Formula, Theory, Result
Au(111) grown on Li2Te(111), r2SCAN+rVV10, shortest distance across the interface 2.51 angstrom; interfacial dipole energy 1.98 eV
HfSiS(001) grown on monoclinic Al2O3(100), r2SCAN+rVV10, shortest distance across the interface 3.09 angstrom; interfacial dipole energy -0.05 eV
rhombohedral LaAlO3(01-12) grown on Ag2O3(010), r2SCAN+rVV10, shortest distance across the interface 2.02 angstrom
BaH2(100) grown on Ge(100), r2SCAN+rVV10, shortest distance across the interface 1.67 angstrom; interfacial dipole energy -1.98 eV
Fe3O4(111) grown on Cu2MgSiS4(110), r2SCAN+rVV10, shortest distance across the interface 2.08 angstrom; interfacial dipole energy 0.16 eV
"MoSi2(001) grown on Mg3P2(100), lattice match 2", r2SCAN+rVV10, shortest distance across the interface 2.16 angstrom; interfacial dipole energy 1.63 eV
"Pm-3m TbMg(100) on F-43m BeS(100), fit 2", r2SCAN+rVV10, shortest distance across the interface 2.53 angstrom; interfacial dipole energy -2.76 eV
PrMg(110) grown on In6S7(101), r2SCAN+rVV10, shortest distance across the interface 2.55 angstrom; interfacial dipole energy -1.08 eV
Im-3m Na(110) on P-62m Pd2Si(10-10), r2SCAN+rVV10, shortest distance across the interface 2.79 angstrom; contact potential Vc -1.78 eV
tetragonal MoO2(100) grown on SiGe(110), r2SCAN+rVV10, shortest distance across the interface 1.66 angstrom; interfacial dipole energy 1.76 eV
SrPd5(10-10) grown on KTbS2(10-14), r2SCAN+rVV10, shortest distance across the interface 2.28 angstrom; interfacial dipole energy 1.55 eV
cubic C(110) grown on MoO3(100), r2SCAN+rVV10, shortest distance across the interface 1.39 angstrom
NiTe2(0001) grown on Sc2S3(001), r2SCAN+rVV10, shortest distance across the interface 3.11 angstrom; interfacial dipole energy -0.13 eV
TbMg(110) grown on Sr2SnS4(100), r2SCAN+rVV10, shortest distance across the interface 2.33 angstrom; interfacial dipole energy 1.37 eV
Ge(111) grown on Sb2Te2Se(0001), r2SCAN+rVV10, shortest distance across the interface 3.39 angstrom
"I41md TaAs(001) on I41md NbAs(001), fit 2", r2SCAN+rVV10, shortest distance across the interface 2.76 angstrom
"trigonal SiO2(10-10) grown on rhombohedral LaAlO3(11-20), lattice match 3", r2SCAN+rVV10, shortest distance across the interface 1.59 angstrom
Ti5Al2C3(0001) grown on hexagonal BN(0001), r2SCAN+rVV10, shortest distance across the interface 2.17 angstrom; interfacial dipole energy 1.96 eV
P-3m1 Sb2Te(0001) on Pnma BiF3(100), r2SCAN+rVV10, shortest distance across the interface 3.06 angstrom; interfacial dipole energy -0.653 eV
CuAl2(211) grown on Y2GeO5(20-1), r2SCAN+rVV10, shortest distance across the interface 1.80 angstrom; interfacial dipole energy 1.08 eV
cubic C(110) grown on Rb2SnCl6(110), r2SCAN+rVV10, shortest distance across the interface 2.93 angstrom
Fm-3m Au(100) on Pm-3m CsPbBr3(100), r2SCAN+rVV10, shortest distance across the interface 2.82 angstrom; interfacial dipole energy 0.486 eV
AuSn(10-11) grown on AlAs(110), r2SCAN+rVV10, shortest distance across the interface 2.47 angstrom; interfacial dipole energy -0.14 eV
GaSb(100) grown on KGa3(112), r2SCAN+rVV10, shortest distance across the interface 2.46 angstrom
TiC(100) grown on rhombohedral CuAlO2(11-20), r2SCAN+rVV10, shortest distance across the interface 2.17 angstrom; interfacial dipole energy 0.145 eV
P4/mmm TiAlN2(001) [rock salt (100)] on P4/nmm SrTiN2(001), r2SCAN+rVV10, shortest distance across the interface 1.90 angstrom; interfacial dipole energy 1.05 eV
Cr2AlC(0001) grown on trigonal GeO2(10-11), r2SCAN+rVV10, shortest distance across the interface 1.89 angstrom; interfacial dipole energy 0.31 eV
I41md TaAs(001) on Fm-3m TiN(100), r2SCAN+rVV10, shortest distance across the interface 2.27 angstrom
NdPt2(111) grown on MgSiN2(010), r2SCAN+rVV10, shortest distance across the interface 2.18 angstrom; interfacial dipole energy 0.30 eV
Al(111) grown on ZrS2(0001), r2SCAN+rVV10, shortest distance across the interface 2.49 angstrom; interfacial dipole energy -1.29 eV
NbRh3(111) grown on Te4O9(0001), r2SCAN+rVV10, shortest distance across the interface 1.91 angstrom; interfacial dipole energy 0.34 eV
P63/mmc Zr(0001) on P-62m TaN(11-20), r2SCAN+rVV10, shortest distance across the interface 2.12 angstrom